First-principles data

Formula; Symmetry; System; measured; Method; Result
HfSnO4; #65; at 9 GPa; -; DFT (r2SCAN); computed energy gap 3.36 eV
KNbO3; #148; -; KNbO3 (Amm2): static permittivity 1000 (single crystal, component paired with r42); DFT (PBEsol); static ε_r 11.9
YbFe2Al10; #63; -; -; DFT (r2SCAN); "elastic tensor component C44 77.0 GPa; elastic tensor component C55 73.6 GPa; elastic tensor component C66 65.1 GPa"
NbV2Al3; #12; -; -; PET-OMat-S (machine-learned potential); E_f -0.24 eV atom⁻¹
cubic LiZn(111) on hexagonal TaB2(10-12), lattice match 4; -; -; -; r²SCAN+rVV10; "minimum distance across the interface d_min 2.16 Å; contact potential difference -1.12 eV"
Y3InS6; #146; -; -; MACE-MPA-0 (machine-learned potential); min. optical phonon freq. at Γ (imag. as negative) 72.47 cm^-1
YSeF; #12; -; -; DFT (r2SCAN); E_f -3.17 eV atom⁻¹
KNaTeO3·3H2O(10-10) slab; #159; terminated by 2 O, with H beneath; -; DFT (r2SCAN); surface relaxation Δz of the outer O atoms (relative to the slab center, outward positive) 0.03 Å